{"formula": "Mn2FeGe", "sg": "#216", "xc": "r²SCAN", "log moment slope with log volume": 1.13, "hydrostatic bulk modulus [GPa]": 104}
{"formula": "CuTi2O2(PO4)2", "sg": "P21/c", "case": "at 300 K", "xc": "r²SCAN", "cubic forces at classical thermal displacements percent of harmonic": 13, "four phonon percent of heat carrying phonons scattering": 21, "tunnelling percent of conductivity": 18}
{"formula": "C20H18N2O8", "sg": "#2", "xc": "r2SCAN+rVV10", "energy above hull [meV/atom]": 218, "cohesive energy [eV/atom]": 5.11, "density [g/cm³]": 1.60}
{"formula": "tetragonal NbAs(103)/hexagonal NiSb(10-10) interface", "xc": "r2SCAN+rVV10", "work of separation [J/m²]": 1.12, "shortest distance across [Å]": 2.58, "contact potential [eV]": 0.17}
{"formula": "Ag2GaBS4", "sg": "I-4", "case": "Si on Ga's site", "xc": "r2SCAN with HSE06 band edges", "zero phonon line (hole capture at charge -1) [eV]": 1.59, "relaxation energy (hole capture at charge -1) [eV]": 0.49, "emission peak if radiative (hole capture at charge -1) [eV]": 1.10, "emission width at 300 K (hole capture at charge -1) [eV]": 0.39}
{"formula": "RbK2PdF5", "sg": "#127", "case": "CB electrons", "xc": "r2SCAN + SOC", "remark": "The electrons are so heavy that they may hop rather than move in bands, which the calculation assumes", "Seebeck coefficient at 900 K (doping 1e+18 per cm³) [μV/K]": -813, "Seebeck coefficient at 900 K (doping 1e+19 per cm³) [μV/K]": -615, "Seebeck coefficient at 900 K (doping 1e+20 per cm³) [μV/K]": -416, "Seebeck coefficient at 900 K (doping 1e+21 per cm³) [μV/K]": -211}
{"formula": "Rb2LaScS4", "sg": "#10", "xc": "r2SCAN+rVV10 shifted to the HSE06 gap", "onset of direct absorption at 1 per μm [eV]": 3.28, "calculated onset above band gap [eV]": 0.31, "onset of direct absorption at 10 per μm [eV]": 3.62, "direct absorption at 589 nm [per μm]": 0.00, "efficiency of an ideal solar cell 0.5 μm thick by direct absorption [%]": 2.2}
{"formula": "C14H19CrNO2S2", "sg": "#2", "xc": "r2SCAN+rVV10", "calculated least direct gap [eV]": 2.36}
{"formula": "hexagonal SrNiO3", "sg": "#194", "case": "positive charge carriers (holes)", "xc": "r2SCAN+U + SOC", "Seebeck coefficient at 900 K (doping 1e+18 per cm³) [μV/K]": 768, "Seebeck coefficient at 900 K (doping 1e+19 per cm³) [μV/K]": 570, "Seebeck coefficient at 900 K (doping 1e+20 per cm³) [μV/K]": 375, "Seebeck coefficient at 900 K (doping 1e+21 per cm³) [μV/K]": 206}
{"formula": "ordered ZnSnAs0.5P1.5", "sg": "#5", "case": "substitutional Al on the Zn site", "xc": "HSE06", "transition level above valence band (+1/0) [eV]": 1.39, "transition level below conduction band (+1/0) [eV]": 0.00}
{"formula": "I-43d Y2C3(100) on Pm-3m NbO(100)", "xc": "r2SCAN+rVV10", "work of separation [J/m²]": 2.57, "shortest distance across [Å]": 2.06, "contact potential [eV]": -0.265}
{"formula": "K2MgH4", "sg": "#139", "case": "H vacancy, 4e site (0, 0, 0.15), in equilibrium with the decomposition products of the host", "xc": "r2SCAN with HSE06 band edges", "formation energy with Fermi level at valence band top (charge +1) [eV]": -1.99, "formation energy with Fermi level at valence band top (charge 0) [eV]": 0.71, "formation energy with Fermi level at valence band top (charge -1) [eV]": 4.87}
{"formula": "ScSbTe3", "sg": "#70", "xc": "r2SCAN+rVV10", "formation energy [eV per atom]": -0.76}
{"formula": "Sc4W2Ge3C3", "sg": "#15", "xc": "r²SCAN", "mean Bader charge (Sc) [e]": 1.61, "mean Bader charge (W) [e]": 1.04, "mean Bader charge (Ge) [e]": -0.95, "mean Bader charge (C) [e]": -1.89}
{"formula": "CoMnB", "sg": "#69", "xc": "PBEsol", "volume [Å³ per atom]": 8.5}
{"formula": "BaB4Se7", "sg": "#31", "case": "evaluated at temperature T = 600 K", "xc": "r²SCAN", "lattice thermal conductivity [W/(m K)]": 1.8, "isotopically pure lattice thermal conductivity [W/(m K)]": 1.9, "lattice thermal conductivity in 100 nm grains [W/(m K)]": 1.5, "lattice thermal diffusivity [mm²/s]": 0.93, "isochoric heat capacity [MJ/(m³ K)]": 1.97, "heat capacity weighted anharmonic linewidth percent of frequency": 2.0}
{"formula": "VPt9Zn2", "sg": "#123", "xc": "r²SCAN", "resistivity times mean free path along worst axis [×10⁻¹⁶ Ω m²]": 18.1}
{"formula": "NiV2O6", "sg": "C2/m", "xc": "r2SCAN+U", "field gradient Vzz (Ni) [×10²¹ V/m²]": -7.90, "field gradient's asymmetry (Ni)": 0.06, "quadrupole coupling size (Ni) [MHz]": 31.0, "highest NQR line (Ni) [MHz]": 15.5, "field gradient Vzz (V) [×10²¹ V/m²]": 5.64, "field gradient's asymmetry (V)": 0.29}
{"formula": "ScSbSe", "sg": "#129", "case": "uniaxially strained by +4.5% along [001], zero transverse strain", "xc": "r²SCAN", "lowest optical phonon at the zone centre (negative if imaginary) [cm⁻¹]": 46.79}
{"formula": "catamarcaite Cu6GeWS8", "xc": "r²SCAN", "mean Bader charge (Cu) [e]": 0.54, "mean Bader charge (Ge) [e]": 1.36, "mean Bader charge (W) [e]": 1.55, "mean Bader charge (S) [e]": -0.77}
{"formula": "BaGeSi", "sg": "#198", "xc": "r²SCAN", "mean Bader basin volume (Ba) [Å³]": 27.6, "mean Bader basin volume (Ge) [Å³]": 27.1, "mean Bader basin volume (Si) [Å³]": 25.3}
{"formula": "SrCuGe3", "sg": "#107", "xc": "r²SCAN", "density of states within about 0.2 eV of the Fermi level [states/eV per atom]": 0.209}
{"formula": "In3CrS6", "sg": "R3", "xc": "r²SCAN", "energy above hull [meV/atom]": 40, "cohesive energy [eV/atom]": 3.64, "density [g/cm³]": 4.68}
{"formula": "BeCdGe2As4 (001)", "sg": "#82", "case": "outermost layer half a layer of As, subsurface BeGe, from the bulk band edges", "xc": "r²SCAN", "surface ionization energy [eV]": 5.28}